1. Ag2HgGeS2Se2 in Fmm2, no. 42: r2SCAN volume of the unit cell (32 atoms) 794.6 Å³
2. Bi2Se2Te in Immm, no. 71: r2SCAN unit cell volume 346.4 Å³, number of atoms in the cell 10
3. SnSi3 in R3m: GFN1-xTB (tight binding) volume of the unit cell (hexagonal axes) 289.5 Å³, number of formula units Z 3
4. NbCr3C4 in Pm-3m, no. 221: PBEsol unit cell volume (8 atoms) 73.19 Å³
5. Mg4LaY in F-43m, no. 216: MS-PBEl conventional cell volume (Z = 4) 660.7 Å³
6. BaLa2SiO3N2 in P4/mbm, no. 127: r²SCAN+rVV10 unit cell volume 534.6 Å³, number of atoms in the cell 36
7. Ti7Nb in Im-3m, no. 229: PBE volume of the unit cell 275.2 Å³, number of atoms in the cell 16, volume per atom 17.20 Å³
8. CrNi5 in Amm2, no. 38: MACE-MPA-0 (machine-learned potential) unit cell volume 131.5 Å³, number of atoms in the cell 12, volume per atom 10.96 Å³
9. TiPt2NiSi4 in Pm, no. 6: PBE unit cell volume (8 atoms) 118.4 Å³
10. Y2Cu2GeSn in P-6m2, no. 187: r2SCAN conventional cell volume 123.4 Å³, number of formula units Z 1
11. Ba24CrSn7O40 in I-4, no. 82: r2SCAN cell volume 2730 Å³, number of formula units Z 2
12. C20H14N2S6 in P2_1/c, no. 14: rVV10 unit cell volume (Z = 2) 973.6 Å³, volume per atom 11.59 Å³
13. TiRh2Al3 in P4/mmm, no. 123: r²SCAN+rVV10 unit cell volume 84.56 Å³, number of formula units Z 1, volume per atom 14.09 Å³
14. PdPt2Au in P4/nmm, no. 129: r2SCAN cell volume 125.8 Å³, number of formula units Z 2, volume per atom 15.72 Å³
15. Ba2Co3IrAs4 in C222, no. 21: HSE06 (remark: doubtful) unit cell volume (Z = 2) 422.7 Å³
16. TaW4Ru in Cmm2, no. 35: PBEsol conventional cell volume 187.4 Å³, number of formula units Z 2, volume per atom 15.61 Å³
17. Sr2NiTeO6 in I4/m, no. 87: PET-OMat-S (machine-learned potential) (remark: not the ground state) unit-cell volume 256.9 Å³, number of formula units Z 2, volume per atom 12.85 Å³
18. ZnPt in Pm-3m, no. 221: r2SCAN conventional cell volume (Z = 1) 28.38 Å³
19. Na5AuCl4 in C2/m, no. 12: HSE06 volume of the conventional unit cell 473.4 Å³, number of formula units Z 2, volume per atom 23.67 Å³
20. C32H26N2O4 in P-1, no. 2: r²SCAN+D3(BJ) (remark: doubtful: the cell isn't fully relaxed) volume of the conventional unit cell 550.5 Å³, number of formula units Z 1
21. MnCo4Al5 in P4/mmm, no. 123: PBEsol volume of the unit cell 114.9 Å³, number of formula units Z 1
22. Sr8SbAs3 in Amm2: r2SCAN volume of the unit cell 820.0 Å³, number of formula units Z 2, volume per atom 34.16 Å³
23. ZrTiSi4 in Pmmn: PET-OMat-S (machine-learned potential) conventional cell volume 187.4 Å³, number of formula units Z 2
24. LaHf3N5 in Cmcm, no. 63: r²SCANh unit cell volume (36 atoms) 473.0 Å³